- C2NbTa [P-6m2, no. 187]: PET-MAD-S 1.6 (machine-learned potential) cell volume 46.62 Å³, number of formula units Z 1, volume per atom 11.66 Å³
- Bi5SbSe4Te5 [Cm]: SevenNet-l3i5+D3(BJ) (machine-learned potential) cell volume (Z = 2) 926.9 Å³
- SbTe5 [C2221, no. 20]: r2SCAN+D4 cell volume 1717 Å³, number of atoms in the cell 48
- Ge2Mn2Th [I4/mmm, no. 139]: r2SCAN cell volume (Z = 2) 188.6 Å³
- NaSe [P63/mmc, no. 194]: HSE06 cell volume (8 atoms) 205.4 Å³
- BrIIn2 [Amm2, no. 38]: LDA cell volume 251.4 Å³, number of formula units Z 2
- BiPSTe2 [P2/m, no. 10]: PET-MAD-S 1.6+D3(BJ) (machine-learned potential) cell volume 283.5 Å³, number of formula units Z 2
- Ba2GeHg [Fm-3m, no. 225]: PET-OMAD-S (machine-learned potential) cell volume 524.6 Å³, number of atoms in the cell 16
- Hg2STe [Pmc21]: r2SCAN cell volume 245.0 Å³, number of formula units Z 2, volume per atom 30.63 Å³
- CuMoO4 [P4/nbm]: r2SCAN cell volume (12 atoms) 126.3 Å³, volume per atom 10.52 Å³
- Al2Si2Tb [P-3m1, no. 164]: vdW-DF-cx cell volume 99.20 Å³, number of formula units Z 1, volume per atom 19.84 Å³
- InAuSb2 [P3m1]: PBE cell volume (Z = 1) 131.2 Å³